Calculated properties

orthorhombic TaFeP (space group Pnma, orthorhombic) by HSE06+SOC => Seebeck coefficient S of the undoped material at 300 K -4 uV/K, Seebeck coefficient S of the undoped material at 600 K -7 uV/K, Seebeck coefficient S of the undoped material at 900 K -8 uV/K
monoclinic RhBi2 (space group P2_1/c, monoclinic) by HSE06+SOC => undoped Seebeck coefficient along the best-conducting direction at 300 K 33 uV/K, undoped Seebeck coefficient along the best-conducting direction at 600 K 28 uV/K, undoped Seebeck coefficient along the best-conducting direction at 900 K -10 uV/K, undoped Seebeck coefficient along the second-best conducting direction at 300 K 23 uV/K, undoped Seebeck coefficient along the second-best conducting direction at 600 K 1 uV/K, undoped Seebeck coefficient along the second-best conducting direction at 900 K 19 uV/K